First-principles data

Crystal, Space group, Theory, Remark, Result
MnTi₃N₄, "P4/mmm, no. 123", r2SCAN meta-GGA, -, largest site-resolved magnetic moment 3.43 μB; Js 0.00 T; abs((N_↑ − N_↓)/(N_↑ + N_↓)) at EF 0.0 %; energy change from FM to the most stable non-FM ordering -117 meV per magnetic atom
ZrBe, Cmcm, r2SCAN meta-GGA, the magnetic order is undecided, largest site-resolved magnetic moment 0.23 μB; Js 0.21 T; abs((N_↑ − N_↓)/(N_↑ + N_↓)) at EF 2 %; energy change from FM to the most stable non-FM ordering 0.0 meV per magnetic atom
MgMnPd2Te2, P-4m2, r2SCAN meta-GGA, -, largest site-resolved magnetic moment 4.36 μB; Js 0.00 T; abs((N_↑ − N_↓)/(N_↑ + N_↓)) at EF 0.0 %; energy change from FM to the most stable non-FM ordering -6 meV per magnetic atom
MnI₂·2H₂O, "I-4m2, no. 119", r²SCAN+rVV10, -, largest site-resolved magnetic moment 4.05 μB; Js 0.00 T; energy change from FM to the most stable non-FM ordering -57 meV per magnetic atom
YFe₂P₂, "I4/mmm, no. 139", r2SCAN meta-GGA, -, largest site-resolved magnetic moment 1.02 μB; Js 0.00 T; abs((N_↑ − N_↓)/(N_↑ + N_↓)) at EF 0.0 %; energy change from FM to the most stable non-FM ordering -7 meV per magnetic atom
FeTi₂VO₇, "Cc, no. 9", r²SCAN+U, -, largest site-resolved magnetic moment 3.84 μB; Js 0.00 T; energy change from FM to the most stable non-FM ordering -80 meV per magnetic atom
AgCo₂GaSe₄, "Pmn2₁, no. 31", r²SCAN+rVV10, -, largest site-resolved magnetic moment 2.27 μB; Js 0.00 T; energy change from FM to the most stable non-FM ordering -115 meV per magnetic atom
AgFeSe₂, "Pmc2₁, no. 26", r2SCAN meta-GGA, -, largest site-resolved magnetic moment 3.44 μB; Js 0.00 T; energy change from FM to the most stable non-FM ordering -437 meV per magnetic atom
YCoC, "P4₂/mmc, no. 131", r2SCAN meta-GGA, -, largest site-resolved magnetic moment 1.30 μB; abs((N_↑ − N_↓)/(N_↑ + N_↓)) at EF 0.0 %
Fe₅Nb₂O₁₂, "R3, no. 146", r²SCAN+rVV10, -, largest site-resolved magnetic moment 3.78 μB; energy change from FM to the most stable non-FM ordering -144.4 meV per magnetic atom
CoNi3Ga, Cmmm, r2SCAN meta-GGA, -, largest site-resolved magnetic moment 1.95 μB; Js 0.64 T; abs((N_↑ − N_↓)/(N_↑ + N_↓)) at EF 53 %; energy change from FM to the most stable non-FM ordering 9.7 meV per magnetic atom
VF₄, "Cmme, no. 67", r²SCAN+U+rVV10, -, largest site-resolved magnetic moment 0.75 μB; Js 0.00 T; energy change from FM to the most stable non-FM ordering -23 meV per magnetic atom